First-principles data

r²SCAN predicts that CuPt2B2 (P6_3/mmc) has a magnetic moment of 0.00 μB per formula unit.
r²SCAN predicts that Al5NiY (Cmcm) has a net moment of 0.00 μB per formula unit.
r²SCAN+rVV10 predicts that HgCs2O2 (I4/mmm) has a magnetic moment per formula unit of 0.00 μB.
r²SCAN gives Pa3AuLi12Se16 (C2) a total magnetic moment of 0.00 μB per formula unit.
r²SCAN+U predicts that Mg2NiMnO4 (P4/mmm) has a total spin moment per formula unit of 0.00 μB.
r²SCAN predicts that AlZnRb2As2Br (Cmme) has a magnetic moment of 0.00 μB/formula unit.
PBEsol predicts that MnAs2 (Pnnm) (remark: other calculations of this phase find no net moment) has a total magnetic moment of 1.00 μB per formula unit.
PBEsol gives Al4CoIr5 (P4/mmm) (remark: other calculations of this phase find no net moment) a net moment of 2.80 μB/formula unit.
r²SCAN+rVV10 predicts that HfZrCl8 (Cc) has a total spin moment of 0.00 μB/formula unit.
r²SCAN predicts that InPtSc (P-62m) has a net moment per formula unit of 0.00 μB.
TPSS predicts that Mn2SbCl (P4mm) has a net magnetic moment per formula unit of 0.00 μB.
LDA predicts that C38-type manganese aluminum germanide has a magnetic moment per formula unit of 1.67 μB.
HSEsol predicts that TaAgRb2S4 (Fddd) has a total spin moment of 0.00 μB/formula unit.
r²SCAN gives Ni5Sr10O19 (Immm) (remark: the magnetic order is undecided) a net moment of 2.83 μB per formula unit.
r²SCAN+rVV10 predicts that CsHICl (Pbcm) has a magnetic moment of 0.00 μB/formula unit.
r²SCAN predicts that Mn6Co5LiSi12N24 (P1) has a net magnetic moment of 4.00 μB per formula unit.